Computed values

| Compound | Symmetry | Method | Remark | Result |
|---|---|---|---|---|
| Mg2VO3 | I4/mmm | HSE | - | magnetic moment 0.00 μB/formula unit |
| tetragonal Ti4NiCo | P4/mmm | SOGGA | - | magnetic moment 0.38 μB per formula unit |
| Hf3SnO8 | P1 | r2SCAN+rVV10 | - | magnetic moment per formula unit 0.00 μB |
| rhombohedral Bi3Sb2Te4I | R3m | r2SCAN+D4 | - | net moment 0.00 μB/formula unit |
| trigonal ScInGa2S6 | P3_1 | r²SCAN | - | total magnetic moment 0.00 μB per formula unit |
| MgCu2TiO4 | P-6m2 | MS2 | doubtful; another spin order may be lower | total magnetic moment per formula unit 0.60 μB |
| cubic NaSrPtH6 | F-43m | GGA-PBEsol | - | total magnetization per formula unit 0.00 μ_B |
| tetragonal FeTa2Ga2 | P4/mbm | GGA-PBEsol | another spin order may be lower | total moment μ_tot 1.37 μB per formula unit |
| monoclinic Cd2MnICl5 | Cm | r2SCAN+rVV10 | another spin order may be lower | total spin moment 5.00 μB per formula unit |
| monoclinic Dy4O5S | P2/m | r²SCAN | 4f moments left out | total magnetic moment 0.00 μB per formula unit |
| CoPtAg2Al4 | P4mm | LDA | - | magnetic moment 0.28 μB per formula unit |
| rhombohedral Ba4Ga2TiTeO12 | R-3m | HSEsol | - | total spin moment 0.00 μB/formula unit |